| formula | symmetry | method | result |
|---|---|---|---|
| Ag3MgF7 | C2/m, no. 12 | r2SCAN | maximum spin moment within an atomic sphere 0.48 μB |
| C15H10MnO7 | C2/c, no. 15 | r2SCAN+rVV10 | maximum spin moment within an atomic sphere 4.19 μB; average spin splitting within 1 eV below the valence band maximum 0.010 eV; mean spin splitting ⟨ΔEs⟩ of the empty bands (lowest 1 eV) 0.011 eV; energy change from the most favourable altermagnetic order to the most favourable competing order 0.0 meV per magnetic atom |
| Cs2TcI2Br4 | I4/mmm, no. 139 | r2SCAN+rVV10 | maximum spin moment within an atomic sphere 2.22 μB |
| SrAgW2O8 | P-1, no. 2 | r2SCAN | maximum spin moment within an atomic sphere 0.39 μB |
| Mn2Ni4Zn2C | I4/mmm, no. 139 | r2SCAN | maximum spin moment within an atomic sphere 3.02 μB |
| Mg2Co5InB2 | P4/mbm | r2SCAN | maximum spin moment within an atomic sphere 0.66 μB; average spin splitting within 1 eV below the valence band maximum 0.018 eV; mean spin splitting ⟨ΔEs⟩ of the empty bands (lowest 1 eV) 0.042 eV; maximal spin polarization P of the charge current 36 %; energy change from the most favourable altermagnetic order to the most favourable competing order 0.0 meV per magnetic atom |
| Hf2Fe9Al8 | R-3m, no. 166 | r2SCAN | maximum spin moment within an atomic sphere 2.26 μB |
| Cs2PtO2 | I4/mmm, no. 139 | r2SCAN+rVV10 | maximum spin moment within an atomic sphere 0.69 μB |
| Ba2CdPaS5 | Cmc21, no. 36 | r2SCAN+rVV10 | maximum spin moment within an atomic sphere 0.92 μB |
| CaAg4F7 | P-1 | r2SCAN | maximum spin moment within an atomic sphere 0.30 μB |
| Y4MnOS6 | P63mc | r2SCAN | maximum spin moment within an atomic sphere 4.21 μB; average spin splitting within 1 eV below the valence band maximum 0.011 eV; mean spin splitting ⟨ΔEs⟩ of the empty bands (lowest 1 eV) 0.010 eV; energy change from the most favourable altermagnetic order to the most favourable competing order -0.1 meV per magnetic atom |
| PbMnH2Cl8 | C2/m, no. 12 | r2SCAN+U+rVV10 | maximum spin moment within an atomic sphere 3.11 μB |
| K2CuCdF6 | Cmmm, no. 65 | r2SCAN+U | maximum spin moment within an atomic sphere 0.81 μB |
| CdMoO2(PO4) | P21/c, no. 14 | r2SCAN+U | maximum spin moment within an atomic sphere 0.45 μB; average spin splitting within 1 eV below the valence band maximum 0.009 eV; mean spin splitting ⟨ΔEs⟩ of the empty bands (lowest 1 eV) 0.008 eV; energy change from the most favourable altermagnetic order to the most favourable competing order 0.3 meV per magnetic atom |
| Sc4CoPt2 | R-3m, no. 166 | r2SCAN | maximum spin moment within an atomic sphere 1.27 μB |
| RbMnUTe5 | Pmma, no. 51 | r2SCAN+rVV10 | maximum spin moment within an atomic sphere 3.85 μB; energy change from the most favourable altermagnetic order to the most favourable competing order -31 meV per magnetic atom |